Calculated properties

InLa₆Ru₂ (C2/m, #12) by DFT (r2SCAN) -> E_hull 60 meV per atom, atomisation energy per atom 4.63 eV/atom, DOS at EF 0.92 per eV per atom, band-structure Sommerfeld coefficient γ_band 19.62 mJ/(mol K²), D_calc 7.20 g/cc
In₂SiTe (I-42d, #122) by r2SCAN+rVV10 -> constant-volume heat capacity at 50 K 42.8 J/(mol K), constant-volume heat capacity at 100 K 68.0 J/(mol K), constant-volume heat capacity at 200 K 87.2 J/(mol K), constant-volume heat capacity at 298 K 93.6 J/(mol K), constant-volume heat capacity at 600 K 98.0 J/(mol K), constant-volume heat capacity at 1000 K 99.2 J/(mol K)
PrRh2P2 (P4/nmm) by DFT (r2SCAN) -> E_hull 8 meV per atom, DOS at EF 0.46 per eV per atom, band-structure Sommerfeld coefficient γ_band 5.45 mJ/(mol K²), D_calc 8.14 g/cc
CuGd₃S₇Sn (P6₃, #173) by DFT (r2SCAN) -> constant-volume heat capacity at 50 K 86 J/(mol K), constant-volume heat capacity at 100 K 174 J/(mol K), constant-volume heat capacity at 200 K 251 J/(mol K), constant-volume heat capacity at 298 K 275 J/(mol K), constant-volume heat capacity at 600 K 293 J/(mol K), constant-volume heat capacity at 1000 K 296 J/(mol K)
As₃La₂MgRh₄ (P-4m2, #115) by DFT (r2SCAN) -> E_hull 41 meV per atom, atomisation energy per atom 5.00 eV/atom, DOS at EF 0.43 per eV per atom, band-structure Sommerfeld coefficient γ_band 10.1 mJ/(mol K²), D_calc 8.35 g/cc
Y7Ru2Bi2 (Imm2) by DFT (r2SCAN) -> E_hull 82 meV per atom, atomisation energy per atom 4.73 eV/atom, DOS at EF 0.61 per eV per atom, band-structure Sommerfeld coefficient γ_band 15.7 mJ/(mol K²), D_calc 6.81 g/cc, spin-orbit-corrected formation energy per atom -0.539 eV/atom
K₄Pu₃Se₈Th (R-3m, #166) by r2SCAN+rVV10 -> E_hull 0.0 meV per atom, atomisation energy per atom 4.53 eV/atom, DOS at EF 0.59 per eV per atom, band-structure Sommerfeld coefficient γ_band 22.2 mJ/(mol K²), D_calc 5.98 g/cc, spin-orbit-corrected formation energy per atom -1.830 eV/atom
TaCo6Cu (P4/mmm), +3% uniaxial strain along [001] by PBEsol+DMFT -> Sommerfeld coefficient γ 79.136 mJ/(mol K²)